Simulation summary

## AlIn₂BiSe₆ (C2/c)
r2SCAN+rVV10 results
electron mass (along b): 0.30 m_e
electron mass (at 2° from c): 0.31 m_e
electron mass (at 2° from the normal to the bc plane): 3.2 m_e

## ErO₂H₂Cl (P2₁/m)
r2SCAN+rVV10 results
electron mass (at 11° from [10−1]): 1.8 m_e
electron mass (across that direction): 0.82 m_e